We ran r2SCAN on LiSrBO3 [No. 14] and found that its cv at 298 K is 0.661 kJ/(kg K).
We ran r2SCAN on Zn4Be3Si3O12S [P-43n] and found that its cv at 298 K is 0.618 kJ/(kg K).
When RbCuO [No. 139] is calculated with r2SCAN, the cv at 298 K is 0.396 kJ/(kg K).
We ran r2SCAN+rVV10 on Ba2MgP2 [No. 72] and found that its cv at 298 K is 0.324 kJ/(kg K).
We ran r2SCAN on scandium(III) sulfide (Sc2S3) [No. 15] and found that its cv at 298 K is 0.602 kJ/(kg K).
When CsAg(NO3)2 [No. 12] is calculated with r2SCAN, the cv at 298 K is 0.460 kJ/(kg K).
We ran r2SCAN on Ba2CaCuGa2F14 [No. 15] and found that its cv at 298 K is 0.544 kJ/(kg K).
We ran r2SCAN+rVV10 on CoFeS2 [No. 39] and found that its cv at 298 K is 0.497 kJ/(kg K).
When fergusonite praseodymium niobate is calculated with r2SCAN, the cv at 298 K is 0.387 kJ/(kg K).
When KPrSiSe4 [No. 4] is calculated with r2SCAN+rVV10, the cv at 298 K is 0.311 kJ/(kg K).
We ran r2SCAN+rVV10 on Cs2Po [No. 225] and found that its cv at 298 K is 0.157 kJ/(kg K).
We ran r2SCAN on Sc6SeO12 [No. 148] and found that its cv at 298 K is 0.644 kJ/(kg K).
We ran r2SCAN on NaGdO2 [No. 141] and found that its cv at 298 K is 0.402 kJ/(kg K).
We ran r2SCAN on NaTbP2S6 [No. 2] and found that its cv at 298 K is 0.491 kJ/(kg K).
When germanium diselenide (GeSe2) [No. 43] is calculated with r2SCAN+rVV10, the cv at 298 K is 0.304 kJ/(kg K).
We ran r2SCAN on full-Heusler Fe2NbAl [Fm-3m] and found that its cv at 298 K is 0.375 kJ/(kg K).
We ran r2SCAN on olivine Mn2GeS4 and found that its cv at 298 K is 0.510 kJ/(kg K).
We ran r2SCAN on trirutile-type Al2TeO6 and found that its cv at 298 K is 0.528 kJ/(kg K).
We ran r2SCAN+rVV10 on Fr2LiBiBr6 [No. 225] and found that its cv at 298 K is 0.214 kJ/(kg K).
When MgPdPt2O6 [No. 65] is calculated with r2SCAN, the cv at 298 K is 0.290 kJ/(kg K).
When ZnTaNbO6 [No. 18] is calculated with r2SCAN, the cv at 298 K is 0.389 kJ/(kg K).
We ran r2SCAN+U on SrMoF7 [P21] and found that its cv at 298 K is 0.586 kJ/(kg K).
When K3Y2ScS6 [No. 12] is calculated with r2SCAN+rVV10, the cv at 298 K is 0.522 kJ/(kg K).
We ran r2SCAN+U on Y2NiB4O10 [No. 14] and found that its cv at 298 K is 0.563 kJ/(kg K).
We ran r2SCAN on NdMnSbO [P4/nmm] and found that its cv at 298 K is 0.269 kJ/(kg K).
We ran r2SCAN+rVV10 on antifluorite rubidium telluride and found that its cv at 298 K is 0.248 kJ/(kg K).
When CuGaI4 [I-4] is calculated with r2SCAN+rVV10, the cv at 298 K is 0.227 kJ/(kg K).
We ran r2SCAN on Li2CuW2O8 [No. 2] and found that its cv at 298 K is 0.415 kJ/(kg K).
We ran r2SCAN on rubidium arsenate (Rb3AsO4) [No. 62] and found that its cv at 298 K is 0.419 kJ/(kg K).
We ran r2SCAN+rVV10 on Cs2SeBr4 [No. 139] and found that its cv at 298 K is 0.258 kJ/(kg K).
When Bi2MnTiO6 [No. 146] is calculated with r2SCAN+U, the cv at 298 K is 0.333 kJ/(kg K).
We ran r2SCAN on CaBi6O4(PO4)4 [No. 2] and found that its cv at 298 K is 0.321 kJ/(kg K).